Pt3Rh3V2 (Pm, no. 6); r²SCAN; second-order elastic constant C44 85.8 GPa; second-order elastic constant C55 119 GPa; second-order elastic constant C66 88.8 GPa; second-order elastic constant C15 1.9 GPa; second-order elastic constant C25 -1.7 GPa; second-order elastic constant C35 -3.4 GPa
GaF2 (C2/c, no. 15); r²SCAN; second-order elastic constant C46 -5.5 GPa
Pt3MgCa2Si4 (P-4m2, no. 115); r²SCAN; second-order elastic constant C11 172 GPa; second-order elastic constant C12 66.5 GPa; second-order elastic constant C13 99.7 GPa; second-order elastic constant C33 186 GPa; second-order elastic constant C44 50.8 GPa; second-order elastic constant C66 33.3 GPa
V2TiC3 (C2/m, no. 12); r²SCAN; second-order elastic constant C46 19.2 GPa
Ta2Nb3Au (P4/mmm); r²SCAN; second-order elastic constant C11 251 GPa; second-order elastic constant C12 177 GPa; second-order elastic constant C13 157 GPa; second-order elastic constant C33 241 GPa; second-order elastic constant C44 41.1 GPa; second-order elastic constant C66 57.4 GPa
La5Ta2O12 (C2/m); r²SCAN; second-order elastic constant C46 6.2 GPa
CrBaO4 (P21/c, no. 14); r²SCAN; second-order elastic constant C46 -5.0 GPa
BiAgSrSe3 (P21/m, no. 11); r2SCAN+rVV10; second-order elastic constant C44 17.9 GPa; second-order elastic constant C55 18.3 GPa; second-order elastic constant C66 39.1 GPa; second-order elastic constant C15 -5.0 GPa; second-order elastic constant C25 -0.4 GPa; second-order elastic constant C35 -1.7 GPa
Ta2O5 (Pmmn, no. 59); r²SCAN; second-order elastic constant C44 61.8 GPa; second-order elastic constant C55 65.6 GPa; second-order elastic constant C66 17.8 GPa
Sr2NiSi3 (Fmmm); r²SCAN; second-order elastic constant C11 167 GPa; second-order elastic constant C12 25.9 GPa; second-order elastic constant C13 46.1 GPa; second-order elastic constant C22 114 GPa; second-order elastic constant C23 25.7 GPa; second-order elastic constant C33 169 GPa
Zn2HgMgSe4 (I-42m, no. 121); r2SCAN+rVV10 and r2SCAN; second-order elastic constant C11 73.7 GPa; second-order elastic constant C12 50.7 GPa; second-order elastic constant C13 51.4 GPa; second-order elastic constant C33 80.4 GPa; second-order elastic constant C44 28.0 GPa; second-order elastic constant C66 30.7 GPa
Zn6LaSr5 (Cmmm, no. 65); r²SCAN; second-order elastic constant C44 22.9 GPa; second-order elastic constant C55 23.4 GPa; second-order elastic constant C66 16.2 GPa